- Pd3S (#63): r2SCAN+D3(BJ) unit-cell volume 246.1 Å³, number of formula units Z 4
- NaTaSiO5 (#15): r2SCAN volume of the unit cell 390.1 Å³, number of atoms in the cell 32
- ZrMoSi2 (#26): HSE06 unit cell volume 124.9 Å³, number of formula units Z 2
- LiPt (P-6m2): r2SCAN+D4 unit-cell volume (Z = 1) 26.92 Å³
- Hf2WPd (Cmmm): PBEsol (remark: doubtful: it relaxed to a cell whose proportions differ from the given one's by over 8%) volume of the unit cell (8 atoms) 142.1 Å³, volume per atom 17.76 Å³
- HfTa2NbC3 (R3m): SevenNet-l3i5 (machine-learned potential) cell volume (hexagonal axes, Z = 3) 269.7 Å³
- Mg2RhAu4 (I4/mmm): r2SCAN cell volume V 252.2 Å³, number of formula units Z 2, volume per atom 18.01 Å³
- NaSr3TaO6 (R-3c): r2SCAN cell volume V (hexagonal axes) 961.0 Å³, number of atoms in the cell 66
- La6Pb3O2 (#139): MACE-MPA-0 (machine-learned potential) unit cell volume 657.2 Å³, number of formula units Z 2
- VNb2N3 (#8): BEEF-vdW cell volume (12 atoms) 123.3 Å³, volume per atom 10.28 Å³
- NbCr3 (#71): WC unit cell volume (Z = 2) 103.2 Å³
- hafnium disulfide (#166): rev-vdW-DF2 unit cell volume (hexagonal axes, Z = 3) 202.8 Å³
- ScGa3Se4Te2 (#5): PBEsol unit cell volume (20 atoms) 494.6 Å³
- In4PBi2Sb (P-4m2): PET-OMAD-S (machine-learned potential) cell volume V (8 atoms) 268.5 Å³
- Mo2Si (I4/mcm): r2SCAN cell volume (Z = 4) 173.2 Å³
- TlSrF3 (#11): r2SCAN unit cell volume 208.4 Å³, number of formula units Z 2, volume per atom 20.84 Å³
- LiIn2S3I (#8): r2SCAN unit cell volume (Z = 2) 384.3 Å³
- MoNi8Ir2 (#2): r2SCAN volume of the unit cell (Z = 1) 128.8 Å³
- RbK2Mn2F7 (#139): MACE-MPA-0 (machine-learned potential) (remark: not the ground state) unit cell volume (24 atoms) 409.7 Å³, volume per atom 17.07 Å³
- CsYSTe (#160): vdW-DF-cx conventional cell volume (hexagonal axes) 392.5 Å³, number of formula units Z 3, volume per atom 32.71 Å³
- TaBiO4 (#63): LDA volume of the unit cell (Z = 4) 329.9 Å³
- Li2HfMoO6 (#148): SevenNet-l3i5 (machine-learned potential) volume of the conventional unit cell (hexagonal axes, Z = 3) 332.2 Å³
- perovskite KZnF3 (Pm-3m): PET-OMat-S (machine-learned potential) cell volume 70.47 Å³, number of formula units Z 1, volume per atom 14.09 Å³
- gallium oxide (#4): r2SCAN unit cell volume 205.2 Å³, number of atoms in the cell 20